Simulation summary

* trigonal Cs$_3$Cu$_2$CdBr$_9$ in P-3m1, No. 164: r²SCAN+rVV10 magnetization M 0.00 μB per atom
* perovskite LuMnO$_3$, 600 K: r²SCAN+U phonon frequency at 50% of cumulative κ$_{lat}$ (grain size 100 nm) 78 cm-1, phonon frequency at 90% of cumulative κ$_{lat}$ (grain size 100 nm) 470 cm-1
* NbC2H6SeCl5 in Cmc21: r²SCAN+rVV10 number of 4d electrons per niobium atom in filled states 3.5, number of 2p electrons per carbon atom in filled states 3.4, normalized first moment of the occupied C 2p projected density of states about the VBM -4.22 eV, number of 1s electrons per hydrogen atom in filled states 0.7, normalized first moment of the occupied H 1s projected density of states about the VBM -5.15 eV, number of 4p electrons per selenium atom in filled states 3.9
* tetragonal TlSe in I4/mcm, No. 140: r²SCAN+rVV10 NN Tl–Se separation 2.70 Å
* Ni6SnGe in P-6m2: r²SCAN imaginary part of the interband dielectric function at 0.5 eV 73, imaginary part of the interband dielectric function at 0.75 eV 40, imaginary part of the interband dielectric function at 1 eV 36, imaginary part of the interband dielectric function at 1.25 eV 46, imaginary part of the interband dielectric function at 1.5 eV 30, imaginary part of the interband dielectric function at 2 eV 18
* CsKTl2I4 in P2/m: r²SCAN+rVV10 volume 46.0 Å3/atom
* hexagonal BaGa$_2$O$_4$ (0001) in P6$_3$22, No. 182: HSE06, as a correction to r²SCAN+rVV10 (remark: from the mean of two faces 1.1 eV apart; about 0.3 eV more on a face of like energy; the crystal distorts in a learned potential) surface HSE06 ionisation potential (IP) 6.85 eV, surface HSE06 electron affinity 2.02 eV
* rhombohedral TlAmSe$_2$ in R-3m, No. 166: r²SCAN+rVV10 D(E$_F$) with spin-orbit interaction 0.56 per eV per atom
* TiRh3 in Pm-3m, -1.5% uniaxial strain along [111]: GGA-PBEsol min. optical phonon freq. at Γ (imag. as negative) 172.5 cm-1
* tetragonal Y$_2$ScAlN in P4/mmm, No. 123: r²SCAN imaginary part of the interband dielectric function at 3 eV 12, imaginary part of the interband dielectric function at 5 eV 5.6
* triclinic Cd$_2$B$_2$O$_5$ in P-1, No. 2, Be dopant on a B site (Be$_{\mathrm{B}}$), lattice site 2i, frac. coords [0.32, 0.87, 0.18]: r²SCAN with HSE06 band edges (−/0) defect level above the top of the valence band 1.49 eV, (−/0) defect level below the bottom of the conduction band 2.87 eV
* interstitially incorporated Cl at the boundary between C49-TiSi$_2$(131) and the Si(111) substrate, 0.65×10¹⁴ atoms/cm²: r²SCAN (remark: another sort of site lies lower; an idealized interface; this method failed its lab check) segregation energy relative to bulk silicon -2.06 eV, ΔE$_{seg}$ from C49-TiSi$_2$ -5.28 eV, change in electron barrier height upon doping -0.19 eV
* trigonal Pa$_2$O$_2$Se in P-3m1, No. 164: r²SCAN real relative permittivity (n² − k²) at 633 nm -3.3, imaginary permittivity ε″ at 633 nm 8.9
* tetragonal Mn$_3$Pd$_{12}$Ga in P4mm, No. 99: r²SCAN (remark: the magnetic order is undecided) magnetization M 0.32 μB per atom
* Cr3Si-type Ti$_3$Hg: r²SCAN, from the Fermi surface average plasma frequency ω$_p$ 2.27 eV
* monoclinic LiMnInI$_4$ in P2$_1$/m, No. 11: r²SCAN+U+rVV10 volume 36.4 Å3/atom
* orthorhombic ScGa$_2$ in Imma, No. 74: r²SCAN average phonon frequency of the Sc atoms 188 cm-1, average phonon frequency of the Ga atoms 151 cm-1
* monoclinic Y$_2$SiO$_5$ (010) in P2$_1$/c, No. 14, O termination above Y$_2$O$_2$, from the bulk band edges: r²SCAN surface IP 6.83 eV
* Nb2PdS5 in C2/m: r²SCAN imaginary part of the interband dielectric function at 3 eV 10, imaginary part of the interband dielectric function at 5 eV 11
* orthorhombic Co$_4$Ta$_2$Si$_3$Ge in Amm2, No. 38: r²SCAN+rVV10 volume 12.6 Å3/atom
* trigonal Na$_3$GaVO$_4$ in P3m1, No. 156: r²SCAN, from the optical spectrum free-carrier plasma energy 2.51 eV
* rhombohedral Li$_3$Tl$_3$CdCl$_8$ in R-3m, No. 166: r²SCAN+rVV10 NN Li–Cl separation 2.59 Å, NN Cd–Cl separation 2.64 Å, NN Tl–Cl separation 3.15 Å
* Sc3Ni7B2 in P63/mmc: r²SCAN 400–700 nm absorption cross section per volume of a sphere in water in the small-particle limit 17 μm²/μm³, 700–1350 nm absorption cross section per volume of a sphere in water in the small-particle limit 4.0 μm²/μm³
* tetragonal BiCoPa$_2$O$_8$ in I-4, No. 82: r²SCAN+U mean combined spin moment of each Co atom and the polarization it induces 4 μB
* AgTe2 in P63/mmc: r²SCAN+rVV10 computed bandgap 0.00 eV
* hexagonal Ta$_3$CN$_2$ in P-62m, No. 189: r²SCAN magnetization M 0.00 μB per atom
* monoclinic Ag$_4$In$_2$Al in Cm, No. 8: r²SCAN incompressibility 80 GPa
* orthorhombic CaZn$_2$GaAl in Imm2, No. 44: r²SCAN imaginary part of the interband dielectric function at 3 eV 16, imaginary part of the interband dielectric function at 5 eV 5.5
* orthorhombic La$_4$Pd$_3$Sn in Pmm2, No. 25: r²SCAN real relative permittivity (n² − k²) at 633 nm -1.4, imaginary permittivity ε″ at 633 nm 15
* rhombohedral Al$_6$Ge$_5$ (10-11) in R-3c, No. 167, Al termination above Al and Ge, from the bulk band edges: HSE conduction band minimum below the vacuum level 3.81 eV
* rhombohedral Na$_4$U$_3$NpN$_8$ in R-3m, No. 166: r²SCAN electron effective mass m$_n$* (density of states) 11 mₑ, effective density of states in the conduction band at 300 K 9.1e+20 per cm³, gap to the next-higher conduction band in the same spin channel 0.19 eV, energy separation to the opposite-spin conduction band minimum 0.16 eV, m$_h$* 8.0 mₑ, density of states effective mass of holes 6.3 mₑ
* Pd6ZnSb in P4/mmm: r²SCAN formation energy -0.37 eV atom⁻¹